First-principles data

PET-MAD-S 1.6 (machine-learned potential) gives monoclinic Pt₃PdLu₄Si₄ (space group C2, monoclinic) a unit cell volume of 454.6 Å³ and a number of formula units Z of 2.
r2SCAN meta-GGA gives trigonal ScCuSe₂ (space group P3m1, trigonal) a unit cell volume (Z = 1) of 83.56 Å³.
r2SCAN meta-GGA gives Ti4O5 (space group Im-3m) a cell volume V (Z = 6) of 549.7 Å³.
r2SCAN meta-GGA gives triclinic CsSbCO₃F₂ (space group P1̄, triclinic) a cell volume V of 305.0 Å³, a number of formula units Z of 2 and a volume per atom of 19.06 Å³.